We ran r²SCAN on Ag7ZnGa7MoTe4S12 (space group P1) and found that its ΔHf is -0.49 eV/atom. We ran r²SCAN on Hf2Co21B6 (space group Fm-3m) and found that its ΔHf is -0.22 eV/atom. When a configurationally random alloy of Ag0.25Hf0.75 (space group P63/mmc) is calculated with r²SCAN, the heat of mixing is 81.4 meV per atom, the regular-solution interaction parameter is 0.434 eV per shared site, the density is 12.78 g/cm3 and the relative excess volume V^E/V_Vegard is -0.5 %. We ran r²SCAN on amorphous SiO2/predominantly crystalline HfO2 with an oxide layer of 75% vanadium and 25% calcium (remark: a learned potential made the glass) and found that its ΔVth is -0.392 V, its extra thickness is 3.243 Å and its excess energy per cation over the crystalline oxide is -0.488 eV.